Formula & Space group & Case & Theory & Remark & Result \\
\hline
FePSe & P2₁/c & - & DFT (r2SCAN) & - & formation energy -0.3 eV/atom \\
MgCdSe₂ & R3m & - & hybrid DFT (HSE06) & - & calculated least direct gap 2.31 eV \\
Tl₃NbS₄ & I4̄3m & - & r²SCAN with spin-orbit coupling & - & spin splitting at the valence edge in r2SCAN 2 meV; Rashba coefficient of the valence edge in r2SCAN 0.13 eV Å; share of the valence edge's spins on one axis in r2SCAN 100 %; overall share of the valence edge's spins on one axis in r2SCAN 33 % \\
lutetium chloride & P6₃/m & - & DFT (r2SCAN) & - & electronic permittivity by r2SCAN 3.46 \\
TiVB2 & P4/mmm & - & DFT-LDA & - & formation energy -0.4 eV/atom \\
NaFe₂Cl₇ & C2/c & - & r²SCAN+U+rVV10 & - & volume 22 Å³/atom \\
SrCu2ZnOSe2 & C2 & no spin & DFT (r2SCAN) & - & formation energy -1.1 eV/atom \\
FeMo₂O₇ & P1̄ & - & r²SCAN+U & - & largest atomic moment 3.47 μB; magnetisation 0.00 T; lead of parallel spins over the best other order -0.8 meV per magnetic atom \\
B2 MgAu & Pm3̄m & -2.4% axial strain in the [001] direction & DFT (PBEsol) & - & calculated band gap 0.0 eV \\
YPtGe & Pnma & - & DFT (r2SCAN) & - & formation energy -1.2 eV/atom \\
ZrTiSe₄ & P2/m & 2D form, 1 monolayer & PBE+D3(BJ) & - & cleavage energy 0.5 J/m2 \\
cubic perovskite cesium cadmium fluoride & Pm3̄m & - & LDA+SOC & doubtful & hole mass (harmonic mean over directions) 0.974 m_e \\